Simulation summary

We ran r²SCAN on Mg3ZnGa in C2/m and found that its imaginary part of the interband dielectric function at 0.5 eV is 99, its imaginary part of the interband dielectric function at 0.75 eV is 52, its imaginary part of the interband dielectric function at 1 eV is 35, its imaginary part of the interband dielectric function at 1.25 eV is 27, its imaginary part of the interband dielectric function at 1.5 eV is 32 and its imaginary part of the interband dielectric function at 2 eV is 35.
We ran r2SCAN+U+rVV10 on K2TlMnBr6 in P-1 and found that its E above hull is 38 meV atom⁻¹, its ρ is 4.31 g/cm^3 and its formation energy with SOC is -1.350 eV per atom.
We ran r²SCAN on La2Mn2Si2N in C2/m and found that its stiffness matrix element C11 is 194 GPa, its stiffness matrix element C12 is 37.6 GPa, its stiffness matrix element C13 is 37.7 GPa, its stiffness matrix element C22 is 172 GPa, its stiffness matrix element C23 is 64.8 GPa and its stiffness matrix element C33 is 142 GPa.
We ran r2SCAN+U on La2MgNiO6 in R-3 (at 300 K) and found that its κ_L,a is 2.7 W m⁻¹ K⁻¹, its lattice contribution to the b-axis thermal conductivity is 2.7 W m⁻¹ K⁻¹ and its lattice thermal conductivity κ_l in the c direction is 3.4 W m⁻¹ K⁻¹.
When CdMg3Te4 in #115 is calculated with r²SCAN, the Fröhlich α for holes is 1.1 and the Fröhlich coupling constant α_e is 0.53.
We ran r2SCAN+rVV10 on C16H20CoMo6N6O22 in #2 (remark: Some of its fitted couplings may be false, so none of these values can be relied on) and found that its average cobalt spin moment with its induced spin polarisation included is 3 Bohr magnetons.
When WTi in #38 is calculated with PBEsol+SOC, the λ_ep is 0.60, the share of the total EPC constant due to the three lowest-frequency phonon branches is 16 %, the SC transition temperature (Tc) is 3.3 K, the superconducting critical temperature T_c (anisotropic calculation) is 3.5 K, the critical temperature T_c estimated with McMillan's equation is 3.7 K and the Allen-Dynes superconducting critical temperature is 3.8 K.
We ran r2SCAN+rVV10 on ZnBr2 in #142 (T/K = 300) and found that its median MFP of heat-carrying phonons is 14 nm, its median speed of heat-carrying phonons is 1.3 km s⁻¹ and its median τ of heat-carrying phonons is 9.7 ps.
When Ga2Cu2Te3S(110) in #5 (terminated by Cu over Te, from the bulk band edges) is calculated with HSE06, the valence band maximum below the vacuum level is 5.33 eV.
When a neutral Tb vacancy in TbAg2Si2 in I4/mmm (25-atom cell) is calculated with r²SCAN, the D(E) averaged from about 0.4 eV below to about 0.4 eV above E_F is 0.691 states/eV per atom, the spin polarization ratio near the Fermi energy is -63.00 %, the total magnetic moment per cell is 24 Bohr magnetons and the maximum local spin moment is 6.015 Bohr magnetons.
We ran PBE0 on SnGeSi4 in #156 and found that its theoretical lowest direct band-gap energy E_dir is 1.626 eV.
We ran r²SCAN on α-Bi2O3 in #14 and found that its stiffness matrix element C44 is 23.7 GPa, its stiffness matrix element C55 is 35.7 GPa, its stiffness matrix element C66 is 45.1 GPa, its stiffness matrix element C15 is 11.9 GPa, its stiffness matrix element C25 is 3.8 GPa and its stiffness matrix element C35 is 12.1 GPa.
We ran r²SCAN on BaMg3C4O12 in #155 and found that its valence-band separation E_v1 − E_v2 is 0.44 eV.
We ran r²SCAN on Zr5Si3 in #140 and found that its imaginary part of the interband dielectric function at 3 eV is 14 and its imaginary part of the interband dielectric function at 5 eV is 11.
We ran r²SCAN on Mn2Sb3Te in #6 and found that its resistivity–mean free path product along the worst axis is 55.0 ×10⁻¹⁶ Ω m².
When Er2Ni2Pb in Cmmm is calculated with r²SCAN, the erbium 5d density of states at the Fermi energy per eV per erbium atom is 0.50, the nickel 3d density of states at the Fermi energy per eV per nickel atom is 0.45, the lead 6s density of states at the Fermi energy per eV per lead atom is 0.039 and the lead 6p density of states at the Fermi energy per eV per lead atom is 0.50.
Measurements on W2Na2O7 (Cmce) find a formation enthalpy of -2401 kJ/mol. We ran r²SCAN on W2Na2O7 in #36 and found that its E above hull is 9 meV atom⁻¹, its E_coh is 5.78 eV per atom, its ρ is 6.32 g/cm^3 and its formation energy with SOC is -2.318 eV per atom.
We ran r²SCAN on gamma-CuTi-type AgZr and found that its imaginary part of the interband dielectric function at 3 eV is 11 and its imaginary part of the interband dielectric function at 5 eV is 7.2.
We ran r2SCAN shifted to the HSE06 gap on PdIr2S4 in Pnma and found that its theoretical energy difference ΔE (absorption onset minus band gap) is 0.25 eV, its direct-transition absorption onset at α = 10 × 10⁴ cm⁻¹ is 1.66 eV, its α at 589 nm (direct transitions only) is 23 per μm and its ideal solar conversion efficiency of a 0.5 micron thick PV cell without phonon-assisted absorption is 25.2 %.
When a native Ti interstitial (Ti_{i}) in Sn3TiO8 in #71 is calculated with r2SCAN with HSE06 band edges (remark: further charges may be stable), the number of singly occupied orbitals in the +4 charge state is 0.00, the number of singly occupied orbitals in the +3 charge state is 1 and the number of singly occupied orbitals in the +2 charge state is 0.00.
When Bi14MoO24 in P1 is calculated with r2SCAN shifted to the HSE06 gap+SOC, the refractive index at 589 nm for light polarized at 15° to b is 2.43, the refractive index at 589 nm in a direction 6° from the a axis is 2.43 and the refractive index at 589 nm at 22° to the c axis is 2.45.
We ran r2SCAN+SOC on PtPd3Fe2 in #63 and found that its MAE density is 0.72 MJ/m³, its magnetocrystalline anisotropy (MCA) is 0.19 meV per magnetic atom, its μ₀H_a is 1.7 T, its κ (magnetic hardness) is 0.89, its theoretical limit of the magnetic energy product (BH)_max is 225 kJ/m³ and its total spin magnetisation (μ₀M_spin) is 1.06 T.
When GaCoFe in #194 is calculated with r²SCAN, the formation enthalpy is -0.09 eV per atom.
When In2FeO4 in #141 is calculated with r2SCAN+U, the Fe 3d PDOS per atom integrated over occupied states is 6.2, the occupied Fe 3d band centre relative to the VBM is -3.59 eV, the In 5s PDOS per atom integrated over occupied states is 0.5, the occupied In 5s band centre relative to the VBM is -6.25 eV, the In 5p PDOS per atom integrated over occupied states is 0.7 and the occupied In 5p band centre relative to the VBM is -4.64 eV.